Computed values

PBE gives Mg6SnO7 (R-3m) a hole effective mass (harmonic mean over directions) of 1.376 m0.
In the lab, SiO2 (amorphous, fused silica) shows a Young's modulus of 72 GPa (298 K). In the lab, SiO2 (quartz, P3121) shows a shear modulus of 29.47 GPa (single crystal, AT-cut plate, thickness-shear mode). PBEsol gives beta-cristobalite silica (I-42d) a hole effective mass (harmonic mean over directions) of 3.149 m0, a G_VRH of 28.21 GPa, an aggregate Young's modulus Y (VRH) of 59.06 GPa, a single-crystal elastic constant C11 of 82.02 GPa and a single-crystal elastic constant C12 of -41.69 GPa.
PBE predicts that GaIn3O6 (Cm) (remark: doubtful) has a hole effective mass (harmonic mean over directions) of 2.691 m0.
rSCAN gives Al3As4In (R3m) a hole effective mass (harmonic mean over directions) of 0.250 m0.
r2SCAN gives Cs3Sb (P63/mmc) a hole effective mass (harmonic mean over directions) of 1.475 m0.
rev-vdW-DF2 predicts that MoO6W (P21/m) has a hole effective mass (harmonic mean over directions) of 1.769 m0.
r2SCAN gives lanthanum yttrium oxide (P3m1) (at 3 GPa) (remark: doubtful) a hole effective mass (harmonic mean over directions) of 1.206 m0.
r2SCAN+D3(BJ) predicts that cubic potassium antimonide (Fm-3m) has a hole effective mass (harmonic mean over directions) of 0.611 m0.
WC predicts that Cd2SSe (P-4m2) has a hole effective mass (harmonic mean over directions) of 0.200 m0.
AM05 gives tetragonal silicon disulfide (I-42d) (in the GeS2 lattice) a hole effective mass (harmonic mean over directions) of 1.219 m0.
MS2 gives ClCsO3 (R3m) (in the RbO3Cl lattice) a hole effective mass (harmonic mean over directions) of 1.967 m0.
PBE predicts that AlAsB2P2 (I-4m2) has a hole effective mass (harmonic mean over directions) of 0.288 m0.
PBEsol gives titanium orthosilicate (Cmmm) a hole effective mass (harmonic mean over directions) of 1.782 m0, a G_VRH of 151.8 GPa, an aggregate Young's modulus Y (VRH) of 380.7 GPa, an isotropic Poisson ratio (VRH) of 0.254 and a v_L (polycrystal) of 10.38 km s⁻¹.
PBE gives Ge2SeSn2Te3 (Cm) (-0.8% [001] uniaxial strain) (remark: doubtful) a hole effective mass (harmonic mean over directions) of 0.169 m0.
LDA predicts that BeS2Zn (P3m1) (+1% [0001] uniaxial strain) has a hole effective mass (harmonic mean over directions) of 0.528 m0, a strain energy of 0.862 meV/atom and a uniaxial stress σ (positive in tension) of 1.815 GPa.
r2SCAN gives BaHfO7Ti2 (Imma) (at 12 GPa) a hole effective mass (harmonic mean over directions) of 0.780 m0.